First-principles data

Compound; Symmetry; Theory; Remark; Result
ScTi3Co8; R3m; r²SCAN; doubtful: a missing or small moment may come from starting with too little spin, or none; cell volume V (hexagonal axes, Z = 3) 436.8 Å³
Al2YLuO6; Fm-3m, #225; revTPSS; -; "volume of the conventional unit cell 396.5 Å³; number of formula units Z 4"
PbMn; P213, #198; HSE06; -; "volume of the conventional unit cell 190.4 Å³; number of formula units Z 4; volume per atom 23.79 Å³"
RbGaCuAs2; P-4m2; GGA-PBE; -; "conventional cell volume (5 atoms) 138.0 Å³; volume per atom 27.61 Å³"
LiAu(OH)2; Pccm; r²SCAN+D4; -; "volume of the unit cell 130.2 Å³; number of formula units Z 2"
molybdenum oxide tetrachloride; I4, #79; vdW-DF-C09; -; unit cell volume (Z = 2) 257.2 Å³
HgPd5Se; P4/mmm, #123; GGA-PBE; -; unit cell volume (7 atoms) 118.9 Å³
PdFeF6; C2/c, #15; r²SCAN+U; -; "unit cell volume 807.7 Å³; number of atoms in the cell 64; volume per atom 12.62 Å³"
VHfSe4; Pc, #7; SevenNet-l3i5 (machine-learned potential); -; "unit-cell volume 267.0 Å³; number of atoms in the cell 12; volume per atom 22.25 Å³"
ScGaN2; Cm; LAK; -; "unit-cell volume 258.1 Å³; number of atoms in the cell 24"
tetragonal Mn2Sb; P4/nmm; MS2; -; "volume of the conventional unit cell 97.80 Å³; number of atoms in the cell 6; volume per atom 16.30 Å³"
Li4Be3O5; Imm2; r²SCAN; -; "volume of the conventional unit cell 177.1 Å³; number of atoms in the cell 24"
scheelite-type lutetium vanadate; -; r²SCAN+rVV10; -; unit cell volume (24 atoms) 268.8 Å³
AlGaO3; R3c, #161; r²SCAN; -; unit cell volume (hexagonal axes, 30 atoms) 271.2 Å³
scandium polonide; P63/mmc, #194; N12; -; "volume of the conventional unit cell 107.8 Å³; number of formula units Z 2"
Eu2PO3N; Cmc21, #36; r²SCAN+rVV10; -; "cell volume (28 atoms) 407.1 Å³; volume per atom 14.54 Å³"
alpha-germanium(II) selenide; Pnma, #62; PBE+D3; D3 may have made this false; "volume of the unit cell 188.2 Å³; number of atoms in the cell 8"
In2AgNi2; P3m1, #156; PET-OMat-S (machine-learned potential); -; conventional cell volume (Z = 1) 87.57 Å³
SiGeN2O; P21; SevenNet-l3i5 (machine-learned potential); -; "cell volume 131.4 Å³; number of atoms in the cell 10"
Ta2Ti; I4/mmm, #139; AM05; -; "conventional cell volume (Z = 2) 103.3 Å³; volume per atom 17.21 Å³"
Ba3SbO6; R-3; r²SCAN; -; "unit-cell volume (hexagonal axes) 525.9 Å³; number of formula units Z 3"
In4Au2Ce; Pnma, #62; r²SCAN; -; "unit cell volume 649.9 Å³; number of formula units Z 4; volume per atom 23.21 Å³"
CaSbSe2F; P4/nmm, #129; r²SCAN+D3(BJ); -; "unit cell volume 222.7 Å³; number of formula units Z 2"
NiPt2Co; P3m1, #156; r²SCAN; -; "volume of the conventional unit cell 53.65 Å³; number of atoms in the cell 4; volume per atom 13.41 Å³"
Ga3Te2Se; C2/m, #12; PBE+D3(BJ); -; "volume of the conventional unit cell 675.4 Å³; number of formula units Z 4"
EuLi2Ge; Pmmn, #59; r²SCAN; -; unit-cell volume (8 atoms) 176.2 Å³
AlGa3; I4/mmm, #139; r²SCAN; -; unit-cell volume (8 atoms) 137.4 Å³
SrYNiCoO5; P4mm; r²SCAN; -; volume of the unit cell (Z = 1) 108.0 Å³
Co4VMg3; R-3m, #166; GGA-PBEsol; -; volume of the conventional unit cell (hexagonal axes, 24 atoms) 300.8 Å³
InTi5; P4/mmm, #123; N12; -; "conventional cell volume 104.3 Å³; number of atoms in the cell 6; volume per atom 17.39 Å³"
wurtzite cadmium monosulfide; -; CHGNet 0.3.0 (machine-learned potential); -; "cell volume 104.9 Å³; number of formula units Z 2"
TaTiSr2O6; P4/mmm, #123; PET-MAD-S 1.6 (machine-learned potential); -; "unit cell volume 125.8 Å³; number of formula units Z 1"